[HSE06+D3(BJ)] CuAg3Br4Cl4 (C2/m) (remark: doubtful): heat of formation = -0.45 eV per atom
[r2SCAN+rVV10 and r2SCAN] triclinic NSe2 (P1) (remark: signs depend on the cell's orientation): e11 = -0.01 C m⁻², e12 = 0.00 C m⁻², e13 = 0.00 C m⁻², e14 = -0.01 C m⁻², e15 = 0.00 C m⁻², e16 = 0.06 C m⁻²
[DFT (r2SCAN)] tetragonal Zn5AgPd2Mg2 (P4/mbm): L* (CIELAB colour) = 91, CIELAB red-green coordinate a* = -2, yellowness (b*) = 8, chroma C* = 9
[HSE06 + spin-orbit coupling] L12 Pt3Zr (Pm-3m), mobile holes (h⁺): 300 K Seebeck coefficient when doped to 1e+18 carriers per cubic centimeter = -7 uV/K, 300 K Seebeck coefficient when doped to 1e+19 carriers per cubic centimeter = -6 uV/K, 300 K Seebeck coefficient when doped to 1e+20 carriers per cubic centimeter = 5 uV/K, 300 K Seebeck coefficient when doped to 1e+21 carriers per cubic centimeter = 3 uV/K
[DFT (r2SCAN)] orthorhombic Pd6GeBi2 (Immm): DOS(EF) (with SOC) = 0.34 per eV per atom
[r2SCAN+rVV10] orthorhombic ZnSb2O3Cl2 (Pnma): formation energy relative to the convex hull = 0.0 meV per atom, atomization energy per atom = 3.78 eV per atom, density = 4.69 g/cc, ΔHf (incl. SOC) = -1.461 eV per atom
[r2SCAN+U] orthorhombic MoRb3F8 (Cmc21): mean atomic volume = 17.2 A^3/atom
[mBEEF] orthorhombic Cu4AgLi5 (Cmmm), uniaxial strain ∥ [100]: -0.75%: density of states N(E) averaged over approximately EF ± 0.2 eV = 0.299 states/eV per atom
[r2SCAN + spin-orbit coupling] CdZn4Te5 (P3m1), holes: max. power factor/τ (Seebeck magnitude ≥ 100 μV/K, T = 300 K) = 1.3 ×10¹⁰ W/(m K² s), max. power factor/τ (Seebeck magnitude ≥ 100 μV/K, T = 600 K) = 4.4 ×10¹⁰ W/(m K² s), max. power factor/τ (Seebeck magnitude ≥ 100 μV/K, T = 900 K) = 13 ×10¹⁰ W/(m K² s)
[r2SCAN with HSE06's shift] amorphous La69Si14Ta12Al5 oxide (remark: a learned potential made the glass): calculated band gap energy by the Tauc method = 5.239 eV, refractive index (633 nm) = 2.014
[r2SCAN and r2SCAN+rVV10] tetragonal Cd3Mg2TeS4 (I-4m2) (remark: signs depend on the cell's orientation): electronic term of the EO tensor element r13 = 1.41 pm/V, electronic term of the EO tensor element r51 = 1.47 pm/V
[r2SCAN with HSE06 band edges] Sc(TeO3)F (Pnna), F on O's site, site 8e at 0.06 0.55 0.59: (0/1+) thermodynamic transition level above the valence band edge = 3.11 eV, (0/1+) thermodynamic transition level below the conduction band edge = 1.48 eV, (1−/0) thermodynamic transition level above the valence band edge = 3.26 eV, (1−/0) thermodynamic transition level below the conduction band edge = 1.34 eV